Computed values

Crystal, Symmetry, Method, Result
Mg3MnCo8, R3m, DFT (r2SCAN), 3d orbital population per Mn atom (occupied states) 5.7; centre of gravity of the occupied Mn 3d states with respect to the Fermi energy -2.65 eV; 3d orbital population per Co atom (occupied states) 7.8; centre of gravity of the occupied Co 3d states with respect to the Fermi energy -2.81 eV
K2SbCl5, P21/c, r2SCAN+rVV10, 3p orbital population per K atom (occupied states) 6.0; DOS-weighted average of E − E_VBM over occupied K 3p states -11.79 eV; 5s orbital population per Sb atom (occupied states) 1.9; DOS-weighted average of E − E_VBM over occupied Sb 5s states -6.98 eV; 5p orbital population per Sb atom (occupied states) 2.0; 3p orbital population per Cl atom (occupied states) 5.6
Mg₃Sc₂UN₆, #12, DFT (r2SCAN), 3d orbital population per Sc atom (occupied states) 1.4; DOS-weighted average of E − E_VBM over occupied Sc 3d states -2.34 eV; 6d orbital population per U atom (occupied states) 2.1; DOS-weighted average of E − E_VBM over occupied U 6d states -3.33 eV; 5f orbital population per U atom (occupied states) 2.7; DOS-weighted average of E − E_VBM over occupied U 5f states -1.49 eV
LaPdPt4, P-6m2, DFT (r2SCAN), 5d orbital population per Pt atom (occupied states) 8.9; centre of gravity of the occupied Pt 5d states with respect to the Fermi energy -3.34 eV
Cs₃K₃Te₂Se₄, #189, r2SCAN+rVV10, 5p orbital population per Cs atom (occupied states) 6.0; DOS-weighted average of E − E_VBM over occupied Cs 5p states -8.37 eV; 3p orbital population per K atom (occupied states) 6.0; DOS-weighted average of E − E_VBM over occupied K 3p states -13.76 eV; 5s orbital population per Te atom (occupied states) 1.8; DOS-weighted average of E − E_VBM over occupied Te 5s states -10.09 eV
Hf₂Zn₃Ga, #69, DFT (r2SCAN), 5d orbital population per Hf atom (occupied states) 3.5; centre of gravity of the occupied Hf 5d states with respect to the Fermi energy -2.15 eV; 3d orbital population per Zn atom (occupied states) 9.9; centre of gravity of the occupied Zn 3d states with respect to the Fermi energy -7.50 eV; 4s orbital population per Ga atom (occupied states) 1.2; centre of gravity of the occupied Ga 4s states with respect to the Fermi energy -7.25 eV
MgIrPdAl, F-43m, DFT (r2SCAN), 5d orbital population per Ir atom (occupied states) 8.4; centre of gravity of the occupied Ir 5d states with respect to the Fermi energy -2.91 eV; 4d orbital population per Pd atom (occupied states) 9.4; centre of gravity of the occupied Pd 4d states with respect to the Fermi energy -3.97 eV; 3p orbital population per Al atom (occupied states) 2.4; centre of gravity of the occupied Al 3p states with respect to the Fermi energy -4.18 eV
K3MnH5, I4/mcm, DFT (r2SCAN), 3p orbital population per K atom (occupied states) 6.0; DOS-weighted average of E − E_VBM over occupied K 3p states -13.18 eV; 3d orbital population per Mn atom (occupied states) 5.3; DOS-weighted average of E − E_VBM over occupied Mn 3d states -2.12 eV; 1s orbital population per H atom (occupied states) 1.5; DOS-weighted average of E − E_VBM over occupied H 1s states -1.59 eV
Ge2SbS3, P21/m, r2SCAN+rVV10, 4s orbital population per Ge atom (occupied states) 1.6; centre of gravity of the occupied Ge 4s states with respect to the Fermi energy -7.92 eV; 4p orbital population per Ge atom (occupied states) 2.2; 5s orbital population per Sb atom (occupied states) 1.8; centre of gravity of the occupied Sb 5s states with respect to the Fermi energy -9.04 eV; 5p orbital population per Sb atom (occupied states) 2.7
ordered ZnSe₀.₂S₀.₈, #156, DFT (r2SCAN), 3d orbital population per Zn atom (occupied states) 10; DOS-weighted average of E − E_VBM over occupied Zn 3d states -6.60 eV; 4p orbital population per Se atom (occupied states) 5.2; DOS-weighted average of E − E_VBM over occupied Se 4p states -2.56 eV; 3p orbital population per S atom (occupied states) 5.2; DOS-weighted average of E − E_VBM over occupied S 3p states -3.10 eV
PbPaUS₆, #163, r2SCAN+rVV10, 6d orbital population per U atom (occupied states) 2.6; 5f orbital population per U atom (occupied states) 2.8; DOS-weighted average of E − E_VBM over occupied U 5f states -1.28 eV; 3p orbital population per S atom (occupied states) 4.4; DOS-weighted average of E − E_VBM over occupied S 3p states -2.40 eV
TaRuRhIn, #216, DFT (r2SCAN), 5s orbital population per In atom (occupied states) 1.1; centre of gravity of the occupied In 5s states with respect to the Fermi energy -7.45 eV; 5p orbital population per In atom (occupied states) 2.3; centre of gravity of the occupied In 5p states with respect to the Fermi energy -4.21 eV
In3Ga8, Immm, DFT (r2SCAN), 4p orbital population per Ga atom (occupied states) 2.0; centre of gravity of the occupied Ga 4p states with respect to the Fermi energy -3.84 eV
LaPd2Al2, I4/mmm, DFT (r2SCAN), 3p orbital population per Al atom (occupied states) 2.1; centre of gravity of the occupied Al 3p states with respect to the Fermi energy -2.52 eV
CsAgPu₂S₄, #63, r2SCAN+rVV10, 5p orbital population per Cs atom (occupied states) 6.0; DOS-weighted average of E − E_VBM over occupied Cs 5p states -8.83 eV; 4d orbital population per Ag atom (occupied states) 9.7; DOS-weighted average of E − E_VBM over occupied Ag 4d states -4.79 eV; 6d orbital population per Pu atom (occupied states) 2.0; 5f orbital population per Pu atom (occupied states) 5.3
Ho₂Be₂GeO₇, #113, DFT (r2SCAN), 5d orbital population per Ho atom (occupied states) 1.1; DOS-weighted average of E − E_VBM over occupied Ho 5d states -2.28 eV; 4s orbital population per Ge atom (occupied states) 0.5; DOS-weighted average of E − E_VBM over occupied Ge 4s states -7.14 eV; 4p orbital population per Ge atom (occupied states) 1.0; DOS-weighted average of E − E_VBM over occupied Ge 4p states -4.31 eV
Sr₂BiAlTe₅, #36, r2SCAN+rVV10, 5p orbital population per Te atom (occupied states) 4.8; DOS-weighted average of E − E_VBM over occupied Te 5p states -1.81 eV
TiPd6Au, P4/mmm, DFT (r2SCAN), 3d orbital population per Ti atom (occupied states) 2.6; centre of gravity of the occupied Ti 3d states with respect to the Fermi energy -2.49 eV; 4d orbital population per Pd atom (occupied states) 9.3; centre of gravity of the occupied Pd 4d states with respect to the Fermi energy -2.69 eV; 5d orbital population per Au atom (occupied states) 9.7; centre of gravity of the occupied Au 5d states with respect to the Fermi energy -4.20 eV
Tl₂HfSnS₅, #36, r2SCAN+rVV10, 5p orbital population per Sn atom (occupied states) 2.0; 3p orbital population per S atom (occupied states) 4.6; DOS-weighted average of E − E_VBM over occupied S 3p states -2.85 eV
Mn₂TiGe, #225, DFT (r2SCAN), 3d orbital population per Mn atom (occupied states) 5.8; centre of gravity of the occupied Mn 3d states with respect to the Fermi energy -2.38 eV; 3d orbital population per Ti atom (occupied states) 3.1; centre of gravity of the occupied Ti 3d states with respect to the Fermi energy -1.63 eV; 4s orbital population per Ge atom (occupied states) 1.4; centre of gravity of the occupied Ge 4s states with respect to the Fermi energy -9.80 eV
V3Fe4Al, Pmmm, DFT (r2SCAN), 3d orbital population per V atom (occupied states) 3.9; centre of gravity of the occupied V 3d states with respect to the Fermi energy -2.47 eV; 3d orbital population per Fe atom (occupied states) 6.8; centre of gravity of the occupied Fe 3d states with respect to the Fermi energy -2.82 eV; 3p orbital population per Al atom (occupied states) 2.7; centre of gravity of the occupied Al 3p states with respect to the Fermi energy -3.75 eV
ScHf₂Pd₃, #74, DFT (r2SCAN), 3d orbital population per Sc atom (occupied states) 1.7; centre of gravity of the occupied Sc 3d states with respect to the Fermi energy -2.04 eV; 5d orbital population per Hf atom (occupied states) 2.9; centre of gravity of the occupied Hf 5d states with respect to the Fermi energy -2.87 eV; 4d orbital population per Pd atom (occupied states) 9.2; centre of gravity of the occupied Pd 4d states with respect to the Fermi energy -3.95 eV
TlWOCl4, C2/m, r2SCAN+U+rVV10, 2p orbital population per O atom (occupied states) 4.8; DOS-weighted average of E − E_VBM over occupied O 2p states -4.87 eV; 3p orbital population per Cl atom (occupied states) 5.3; DOS-weighted average of E − E_VBM over occupied Cl 3p states -2.85 eV
Ca₃Ag₅Ga₆, #71, DFT (r2SCAN), 4d orbital population per Ag atom (occupied states) 9.8; centre of gravity of the occupied Ag 4d states with respect to the Fermi energy -5.31 eV; 4s orbital population per Ga atom (occupied states) 1.3; centre of gravity of the occupied Ga 4s states with respect to the Fermi energy -6.36 eV; 4p orbital population per Ga atom (occupied states) 2.5; centre of gravity of the occupied Ga 4p states with respect to the Fermi energy -3.09 eV